DFT results

Within r²SCAN+rVV10, Sr3BiAs (space group P2_1/c) is found to have a unit cell volume (20 atoms) of 718.0 Å³ and a volume per atom of 35.90 Å³.
KLi2LaP2 (space group P-3m1) was studied in PET-OMat-S+D3(BJ) (machine-learned potential), where its unit cell volume equals 130.8 Å³ and its number of formula units Z equals 1.
Within r2SCAN, CuGe2As3 (space group Cc) is found to have a unit cell volume (Z = 4) of 527.2 Å³.
Within r2SCAN, YNb3O6 (space group P-62m) is found to have a unit cell volume of 127.8 Å³, a number of formula units Z of 1 and a volume per atom of 12.78 Å³.
Within r²SCAN-L, LuRh2PtB (space group P4/mmm) is found to have a unit cell volume of 74.27 Å³, a number of atoms in the cell of 5 and a volume per atom of 14.85 Å³.
Within PET-OMat-S (machine-learned potential), V3Pd2 (space group I4/mmm) is found to have a unit cell volume of 141.9 Å³, a number of formula units Z of 2 and a volume per atom of 14.19 Å³.
BaAl2Ge2O8 (space group P-3) was studied in r2SCAN, where its unit cell volume equals 203.3 Å³ and its number of formula units Z equals 1.
LiAgS (space group Cmme) was studied in rSCAN, where its unit cell volume equals 227.5 Å³ and its number of formula units Z equals 4.
InBAsSb (space group P3m1) was studied in PBE+D3, where its unit cell volume (4 atoms) equals 92.16 Å³.
Bi2Sb4O8S (space group P-1) was studied in r²SCAN+D4, where its unit cell volume (Z = 1) equals 267.2 Å³.
C14N2H6SeO (space group P1) was studied in r²SCAN+D4, where its unit cell volume equals 250.4 Å³, its number of atoms in the cell equals 24 and its volume per atom equals 10.43 Å³.
WRu2Li (space group Fm-3m) was studied in r²SCAN-L, where its unit cell volume (Z = 4) equals 219.8 Å³.
SrZnBi2 (space group I4/mmm) was studied in r2SCAN, where its unit cell volume (Z = 4) equals 480.2 Å³ and its volume per atom equals 30.01 Å³.
Within HSE06, RbSnTeCl (space group Pmn21) is found to have a unit cell volume of 288.4 Å³ and a number of formula units Z of 2.
Within r²SCAN+rVV10, C7H9Cl2GaN (space group C2/m) is found to have a unit cell volume (80 atoms) of 939.2 Å³.
BaAg2S2 (space group P-3m1) was studied in PBEsol, where its unit cell volume equals 114.9 Å³, its number of atoms in the cell equals 5 and its volume per atom equals 22.98 Å³.
ZnTiTa (space group P4/nmm) was studied in PBEsol, where its unit cell volume (6 atoms) equals 96.56 Å³ and its volume per atom equals 16.09 Å³.
Within HSE06, Mg2TiSiN4 (space group Pmn2_1) is found to have a unit cell volume (16 atoms) of 182.4 Å³.
YScO3 (space group P2_1/m) was studied in r²SCAN+rVV10, where its unit cell volume (10 atoms) equals 124.7 Å³.
Within TPSS, NbCu (space group P4/mmm) is found to have a unit cell volume of 29.40 Å³, a number of formula units Z of 1 and a volume per atom of 14.70 Å³.
Within PBEsol, Y7InO12 (space group Pm) is found to have a unit cell volume (20 atoms) of 266.9 Å³.
La2Rh4NiPtB2 (space group I4/mmm) was studied in SevenNet-l3i5 (machine-learned potential), where its unit cell volume equals 312.4 Å³ and its number of atoms in the cell equals 20.
SnSi5C4Ge2 (space group P3m1) was studied in PBE, where its unit cell volume equals 175.8 Å³ and its number of formula units Z equals 1.
Within r²SCAN+rVV10, PbSnI2 (space group R-3m) is found to have a unit cell volume (hexagonal axes) of 1153 Å³ and a number of formula units Z of 6.